Calculated properties

compound, space group, theory, result, lab value
rhombohedral TiZr₃O₄S₄, R3, HSE06, calculated least direct gap 3.13 eV; calculated band gap with spin-orbit coupling 2.82 eV, -
rock-salt BaO, Fm-3m, r²SCAN, calculated least direct gap 2.38 eV, "smallest direct gap 3.98 eV (NaCl type, single crystal, 2 K, direct gap at X point)"
RbBeP, C2/m, r2SCAN+rVV10, calculated least direct gap 2.41 eV, -
orthorhombic Cu₂VO₅H, P2₁2₁2₁, HSE06, calculated least direct gap 3.33 eV, -
rhombohedral SiO₂S, R3̄m, HSE06, calculated least direct gap 4.12 eV, -
monoclinic Ti₂Na₅F₁₃, C2/m, HSE06, calculated least direct gap 6.28 eV; calculated band gap with spin-orbit coupling 6.23 eV, -
trigonal TcTlLiCl₆, P3̄1c, HSE06, calculated least direct gap 2.61 eV, -
Ca6GeO8, Fm-3m, HSE06, calculated least direct gap 4.38 eV, -
cubic TlRbCs₂F₆, Fm3̄m, HSE06, calculated least direct gap 6.11 eV; calculated band gap with spin-orbit coupling 5.70 eV; calculated least direct gap with spin-orbit coupling 6.09 eV, -
C14H18N2O, P-1, HSE06, calculated least direct gap 3.72 eV; calculated band gap with spin-orbit coupling 3.70 eV, -
CdAlSbS, Pmn21, HSE06, calculated least direct gap 1.42 eV, -
orthorhombic lead carbodiimide (PbCN₂), Pnma, HSE06, calculated least direct gap 2.87 eV; calculated band gap with spin-orbit coupling 2.37 eV; calculated least direct gap with spin-orbit coupling 2.71 eV, -